Crystal, Space group, Method, Debye characteristic temperature from elastic data [K]
Ag2SiSe2Te, Cmc2_1, DFT (PBEsol), 188.1
Al4P2AsSb, I-4, GFN1-xTB (tight binding), 357.7